Computed values

Within LDA, CaMgGe (F-43m) is found to have a calculated E_g of 0.71 eV.

Zn2Pb (Fm-3m) was studied in PET-OMAD-S (machine-learned potential), where its elastic stiffness constant C11 equals 45.62 GPa, its elastic stiffness constant C12 equals 51.73 GPa and its elastic stiffness constant C44 equals -6.69 GPa.

Within r2SCAN+rVV10, sulvanite-type copper tantalum sulfide is found to have an enthalpy of formation of -0.69 eV/atom.

rock-salt ZrN (Fm-3m) was studied in PBEsol (remark: doubtful), where its electrical resistivity at 300 K equals 11.3 μΩ·cm. As measured, it has a resistivity of 13.6 μΩ cm (NaCl type, 298 K).

Within r2SCAN with independent particles and HSE06's gap, Hg3Sb2OF6 (C2) is found to have an ε_∞ (IPA) of 3.76, a polarization anisotropy of the absorption onset of 0.89 eV, a photovoltaic efficiency limit for an absorber thickness of 500 nm of 3.6 % and an absorption coefficient at 589 nm of 0.00 per μm.

Within r2SCAN+U, Ba2CoNbO6 (C2/c) is found to have a volume per atom of 13.3 Å³/atom.

Within HSE06, LuY2O4I (P4/mmm) is found to have a volume per atom of 17.8 Å³/atom.

Within r2SCAN, TiV2B4C (R-3m) is found to have an enthalpy of formation of -0.81 eV/atom.

Within r2SCAN+rVV10, Mg2ZrBr6 (P3m1) is found to have a D_calc of 4.44 g/cm3, an energy relative to competing phases of 25 meV atom⁻¹ and an energy of cohesion of 3.68 eV/atom.

Within r2SCAN, a crystal of GaAs grown at anion share 0.5 and a temperature of 1000 °C, with zinc doping of 10^19.4 per cm³ is found to have a log₁₀(p/cm⁻³) of 19.40, an acceptor level E_A of 0.0222 eV, a log10 of the solubility limit in cm⁻³ of 20.75 and a supersaturation Δμ of -0.802 eV.

CaBeB (P-6m2) was studied in PBE, where its volume per atom equals 14.8 Å³/atom.

Within r2SCAN, Nb2Ru (I4/mmm) is found to have a D_calc of 9.60 g/cm3, an energy of cohesion of 6.61 eV/atom and a density of states at the Fermi level of 0.80 per eV per atom.

Ba3Ho4O9 (R32) was studied in r2SCAN (remark: 4f moments left out), where its net magnetic moment μ equals 0.00 Bohr magnetons per atom.

Cs3Ni2I7 (I4/mmm) (transition: Néel) was studied in r2SCAN+rVV10 fit to orders, Monte Carlo, where its Néel point from a spin-model fit to magnetic orders equals 382 K.

BeZnSeTe (R3m) (-3% biaxial strain in the (0001) plane) was studied in HSE06@PBE, where its calculated E_g equals 2.41 eV.

Hg2GeSe4 (I-4) was studied in r2SCAN+rVV10, where its hole effective mass in the heaviest direction equals 0.68 m_e, its splitting between the top two valence bands at the VBM equals 0.00 eV, its minimum energy separation to the next conduction band for states near the CBM equals 1.51 eV and its minimum energy spacing between the highest and second-highest valence bands near the band edge equals 0.00 eV.